First-principles data

Si3As4 (P-43m), -4.5% uniaxial strain along [111], other dimensions held by PBE0 -> calculated smallest direct gap 1.335 eV
BiPt9Hf2 (P4/mmm) by PBEsol -> mean density of states in a window of roughly ±0.4 eV centred on EF 0.439 states/eV per atom
LaGaH6 (R-3m) by PBEsol -> mean density of states in a window of roughly ±0.2 eV centred on EF 0.088 states/eV per atom, elastic tensor component C11 140.2 GPa, elastic tensor component C12 51.78 GPa, elastic tensor component C13 30.22 GPa, elastic tensor component C33 88.13 GPa, elastic tensor component C44 0.36 GPa
Mo4V3 (R-3) by r²SCAN -> volume-normalised absorption cross-section of a small spherical particle in water over 400–700 nm 10 μm²/μm³, volume-normalised absorption cross-section of a small spherical particle in water over 700–1350 nm 3.9 μm²/μm³
BaCa2Mg2In2 (R-3m), (11-20) surface, 7.6 Å film by MACE-MPA-0 (machine-learned potential) -> γ_surf 0.5 J/m^2
InSb5Se4Te5 (Cm), sheet, 1 layer by HSE06+D3 -> energy of cleavage 0.2 J/m^2
α-aluminum oxide, substitutional C on the Al site adjacent to substitutional Zr on the Al site by r²SCAN (remark: C_Al–Zr_Al(0) has rearranged away from the named sites) -> Eb for (C_Al-Zr_Al)[0] formed from C_Al[−1] + Zr_Al[+1] (positive if bound) 2.05 eV
rhenium hexafluoride (ReF6) (Pnma) by r2SCAN+rVV10 shifted to the HSE06 gap -> na(589 nm) 1.12, RI at 589 nm (along b) 1.35, refractive index for 589 nm light polarised parallel to the c-axis 1.50
Ca3MoO6 (R-3) by r²SCAN (remark: without LO-TO splitting) -> highest-frequency Γ mode without LO–TO splitting 778 1/cm
CrRh2Cu (P4/mmm) by r²SCAN -> modulus of rigidity 88.9 GPa, E-modulus 233 GPa, Poisson's ratio (μ) 0.31, calculated density 10.2 g/cc, bulk modulus of elasticity 202 GPa, Ranganathan–Ostoja-Starzewski anisotropy index 1.2
LiSr2AlC4N8 (I-42m) by r2SCANh -> calculated min. direct gap 4.85 eV, calculated density 2.88 g/cc
VCsN2 (C2/c) by HSE06 -> calculated min. direct gap 1.93 eV